Calculated properties

Crystal, Symmetry, Case, Method, Remark, Result
Tl3MnNp2Te6, C2/m, -, r²SCAN+rVV10, -, V/N 33.5 Å^3/atom
CsK₄AuBi₂, P6₃/mmc, -, r²SCAN+rVV10, -, V/N 41.9 Å^3/atom
KLiCu2Te2, C2/m, -, r²SCAN, -, number of 3p electrons per potassium atom in filled states 6.0; occupied K 3p band center relative to the valence band maximum -15.07 eV; number of 3d electrons per copper atom in filled states 9.8; occupied Cu 3d band center relative to the valence band maximum -2.64 eV; number of 5s electrons per tellurium atom in filled states 1.8; occupied Te 5s band center relative to the valence band maximum -11.56 eV
chalcopyrite ZnSiSb₂, -, "gap: own, wavelength: 589, thickness: 500", r²SCAN, -, computed blueshift of the optical absorption onset from the electronic band gap 0.32 eV; computed EP at the smallest direct gap 5.45 eV; refractive index at 589 nm 4.95; birefringence Δn at 589 nm 0.266
C₄H₆O₄, P2₁/c, -, r²SCAN + spin-orbit coupling, -, valence-band spin-splitting energy 0.00 meV; valence-band spin-splitting constant 0.00 eV Å; spin-splitting energy ΔE (CB) 0.00 meV; conduction band spin splitting parameter αc 0.00 eV Å
ScV2Al20, Fd-3m, dilute Si solute, r²SCAN, it replaces Al, heat of solution ΔH_sol at the solubility limit 0.50 eV; solute relaxation volume -3.8 Å³ per solute atom
TiCuB, Cmcm, -, HSE, -, ΔEf -0.64 eV/atom
FeSi₄P₄, P1, "H in an interstitial position, in the growth that favours it most", r²SCAN with HSE06 band edges, -, formation energy (EF = Eg/2) 1.04 eV
HfV₂Pd₈, C2/m, -, r²SCAN, -, V/N 15.2 Å^3/atom
La2CoAl4Ge2, I4/mmm, -, r²SCAN, -, mean atoms-in-molecules (AIM) basin volume for La 24.1 Å^3; mean atoms-in-molecules (AIM) basin volume for Co 31.1 Å^3; mean atoms-in-molecules (AIM) basin volume for Al 10.1 Å^3; mean atoms-in-molecules (AIM) basin volume for Ge 30.6 Å^3
AuGeP, C2, electrons, HSE06 + spin-orbit coupling, -, largest ratio of power factor to scattering time at 300 K 15 ×10¹⁰ W/(m K² s); largest ratio of power factor to scattering time at 600 K 47 ×10¹⁰ W/(m K² s); largest ratio of power factor to scattering time at 900 K 81 ×10¹⁰ W/(m K² s)
tetragonal CdSnP₂(101) grown on TiO₂(110) (P4₂/mnm), -, -, r²SCAN+rVV10, -, separation work 0.58 J/m2; closest atomic contact across the interface 2.29 Å; interface dipole barrier -0.41 eV
PtN2S2, C2/m, Pt vacancy, r²SCAN+rVV10 with HSE06 band edges, further charges may be stable, N_unpaired (q = +1) 1; N_unpaired (q = 0) 0.00; N_unpaired (q = -1) 1; N_unpaired (q = -2) 0.00
CaYAuIn, P4mm, -, r²SCAN, -, electric field gradient (EFG) Vzz at calcium nuclei -0.36 ×10²¹ V/m²; asymmetry parameter of the electric field gradient at Ca 0.00; magnitude of CQ(Ca) 0.356 MHz; highest-frequency Ca NQR line 0.076 MHz; electric field gradient (EFG) Vzz at yttrium nuclei 1.20 ×10²¹ V/m²; asymmetry parameter of the electric field gradient at Y 0.00
C13H10ClI2N, C2/c, -, r²SCAN+rVV10, -, electric field gradient (EFG) Vzz at nitrogen nuclei 3.13 ×10²¹ V/m²; asymmetry parameter of the electric field gradient at N 0.96; magnitude of CQ(N) 1.55 MHz; highest-frequency N NQR line 1.53 MHz; electric field gradient (EFG) Vzz at iodine nuclei 124 ×10²¹ V/m²; asymmetry parameter of the electric field gradient at I 0.06
VPt6In, P4/mmm, -, r²SCAN, -, number of 5p electrons per indium atom in filled states 2.1; occupied In 5p band center relative to the Fermi level -4.84 eV
MgZn4, Cmcm, -, r²SCAN, -, ε1 at 633 nm -35; imaginary permittivity ε″ at 633 nm 28
VCrRhPt, I4̄m2, -, r²SCAN, -, density of states at the Fermi energy 0.77 per eV per atom
Rh₃AuB, R3̄m, -, r²SCAN, -, plasma energy 4.99 eV; Fermi velocity vF (rms) 4.19 ×10⁵ m/s; electrical resistivity times electron MFP 9.13 ×10⁻¹⁶ Ω m²; lowest Drude plasma frequency 3.08 eV; Drude plasma energy (maximum over directions) 5.71 eV; best-axis ρλ 7.18 ×10⁻¹⁶ Ω m²
LaYZn₂Ga₂, P3̄m1, -, r²SCAN, -, spectral width of the indefinite-permittivity range 0.00 eV; avg. Im ε_inter for λ from 800 to 2500 nm 29
MgNiBN, P4/nmm, -, r²SCAN, -, V/N 9.9 Å^3/atom
WFeCo₂, Fm3̄m, -, r²SCAN, -, density of states at the Fermi energy including spin-orbit interaction 0.60 per eV per atom; cohesive energy Ec including the spin-orbit interaction 5.26 eV/atom
In₃GaAl₂N₆, P3m1, -, evGW@r²SCAN, -, computed smallest direct gap 1.727 eV
KLi₂AcSb₂, P3̄m1, -, HSE, -, computed band gap Eg 1.20 eV
Ba₈PdAu₂In, P2/m, -, r²SCAN, -, bulk resistivity times mean free path along the axis where the product is largest 46.0 ×10⁻¹⁶ Ω m²
Ba4CaZn5, P4/mmm, -, r²SCAN, -, L* value 81; a* -3; CIE b* -3; CIELAB chroma 4
Ba4SbTe2Br, I4/mmm, -, r²SCAN+D3(BJ), -, computed smallest direct gap 0.950 eV
tetragonal Zr₃GeO₈(001) grown on cubic K₂PtCl₆(100), -, -, r²SCAN+rVV10, -, separation work 0.264 J/m2; closest atomic contact across the interface 2.72 Å; interface dipole barrier 0.919 eV
TaPdPt₆, P4/mmm, -, r²SCAN, -, mean atoms-in-molecules (AIM) basin volume for Ta 11.4 Å^3; mean atoms-in-molecules (AIM) basin volume for Pd 14.0 Å^3; mean atoms-in-molecules (AIM) basin volume for Pt 16.2 Å^3
cubic LaH₂(111) grown on cubic BaSe(100), -, -, r²SCAN+rVV10, this method failed a lab check: work of separation, separation work 0.59 J/m2
Sr2CrMoO6, C2/m, -, r²SCAN+U, -, maximum phonon frequency 825 cm⁻¹; arithmetic mean of the phonon frequencies 331 cm⁻¹; Debye temperature θD from the average phonon frequency 635 K; max. phononic bandgap width 74 cm⁻¹; zero-point energy correction 61.6 meV atom⁻¹; gravimetric heat capacity at constant volume (298 K) 0.470 J g⁻¹ K⁻¹
Ca₃InO, Pm3̄m, -, r²SCAN, -, mean Bader effective charge QB of Ca 1.34 e; mean Bader effective charge QB of In -2.43 e; mean Bader effective charge QB of O -1.58 e